| Compound | Symmetry | Case | Method | Remark | Result | lab value |
|---|---|---|---|---|---|---|
| LaPS₄ | No. 142 | Hf on the La site, 8a site at x = 0, y = 0.25, z = 0.38, growth conditions giving the lowest defect formation energy | r2SCAN+rVV10 with HSE06 band edges | further charges may be stable | defect formation energy at mid-gap 1.15 eV | - |
| RbNaAg₄Au₂S₄ | No. 12 | - | HSE12 | - | calculated energy band gap 2.8 eV | - |
| La0.5Y0.5LuO3/PbZr0.25Sn0.75O3 on PbZr0.25Sn0.75O3(001) | - | - | a dielectric-dependent hybrid+SOC | this method failed a lab check: barrier for electrons | CBO (PbZr₀.₂₅Sn₀.₇₅O₃ − La₀.₅Y₀.₅LuO₃) -2.576 eV | - |
| Li2ZnSiSe2S2 | C2 | - | MACE-MPA-0 (machine-learned potential) | - | minimum optical phonon frequency ω_min at the Γ point (imaginary modes negative) 76.02 cm^-1 | - |
| Hf4GaS8 | F-43m | - | MS1 | - | average volume per atom 22 Å^3/atom | - |
| DyAl₃C₃ (dysprosium aluminum carbide) | No. 194 | C monovacancy, crystallographic site 4f, x/a = 1/3, y/b = 2/3, z/c = 0.09 | DD-RSH-CAM | further charges may be stable; By its imaginary polar vibration the perfect crystal would distort at 0 K, and these numbers are for the undistorted form; 4f levels left out | (+2/+1) CTL above the VBM 0.40 eV; (+2/+1) CTL below the CBM 0.00 eV; (+1/0) CTL above the VBM 0.40 eV; (+1/0) CTL below the CBM 0.00 eV | - |
| I4̄2d ZnSiAs₂(100)/P4̄m2 Ga₂AsP(001) [zincblende (100)] heterojunction, coincidence cell 4 | - | - | r2SCAN+rVV10 | not checked against measurements | VBO (ZnSiAs₂ − Ga₂AsP) 0.07 eV; CBO (ZnSiAs₂ − Ga₂AsP) 0.01 eV | - |
| hcp elemental iron | - | collinear up-up-down state | r2SCAN meta-GGA | - | N(E) within ~0.4 eV of EF 0.966 states/eV per atom; spin polarisation in the vicinity of the Fermi level -20.50 %; largest local magnetic moment (spin contribution) 2.820 μ_B | Fe (fcc, Fm-3m): ordered moment 0.7 μB (for Fe, metastable fcc phase) |
| Sc-Ta-Fe compound Sc₃TaFe₈ | No. 156 | - | r2SCAN meta-GGA | - | mean Bader charge on scandium atoms 1.44 e; mean Bader charge on tantalum atoms 0.62 e; mean Bader charge on iron atoms -0.62 e | - |
| NaCu₃TiSe₄ (sodium copper titanium selenide) | No. 8 | - | Boltzmann equation in r2SCAN | - | relative coherence contribution to the lattice thermal conductivity at 300 K (BTE, r2SCAN) 11.27 %; max/min LTC anisotropy at 300 K (DFT-r2SCAN + BTE) 3.38; smallest eigenvalue of the κL tensor at 300 K (r2SCAN-BTE) 0.53 W m-1 K-1; average phonon linewidth-to-frequency ratio at 300 K from the Boltzmann transport equation with r2SCAN 3.51 %; isotropic average of the lattice thermal conductivity tensor at 300 K (Boltzmann transport, r2SCAN meta-GGA) 1.23 W m-1 K-1 | - |
| K₅Pb₃As₃ (potassium lead arsenide) | No. 62 | - | HSE06 hybrid DFT | - | calculated smallest direct gap 1.26 eV; calculated Eg (with SOC) 1.00 eV; calculated smallest direct gap including spin–orbit coupling (SOC) 1.00 eV | - |
| Mn₂NbV₃O₁₂ (manganese niobium vanadium oxide) | No. 12 | - | r2SCAN+U shifted to the HSE06 gap | - | calculated offset of the absorption onset above the band gap 0.24 eV; direct absorption edge (α = 10 μm⁻¹) 3.17 eV; absorption coefficient at 589 nm from direct transitions 0.00 per μm; maximum theoretical PV efficiency for a 0.5-micrometer-thick absorber (direct absorption only) 13.3 % | - |